Task: estimate the DFT (r2SCAN) result for TiCsO6I (P312, #149) (-2% isotropic strain within the (0001) plane).
Answer: mean atomic volume 17.1 Å³/atom

Task: estimate the PET-OMAD-S (machine-learned potential) result for rhombohedral germanium monotelluride (-2.4% isotropic strain within the (10-10) plane).
Answer: lattice thermal conductivity (κxx + κyy + κzz)/3 at room temperature 6.446 W/(m K) and directionally averaged lattice thermal conductivity at room temperature without isotope scattering 6.621 W/(m K)
Experiment gives unstrained GeTe (R3m) a thermal conductivity of 2.04 W/(m K) (lattice part).

Task: estimate the r2SCAN+rVV10 result for Sn2Na2RbBr7 (Imm2, #44).
Answer: electron DOS effective mass 0.77 m₀, effective density of states for electrons at room temperature 1.7e+19 cm⁻³, energy separation between the two lowest conduction bands 0.05 eV, effective mass (holes) 0.20 m₀, hole density-of-states effective mass 0.61 m₀ and effective DOS Nv (T = 300 K) 1.2e+19 cm⁻³

Task: estimate the DFT (r2SCAN) result for FeOSe (P21/c).
Answer: elastic constant C11 149 GPa, elastic constant C12 67.2 GPa, elastic constant C13 69.8 GPa, elastic constant C22 182 GPa, elastic constant C23 48.1 GPa and elastic constant C33 158 GPa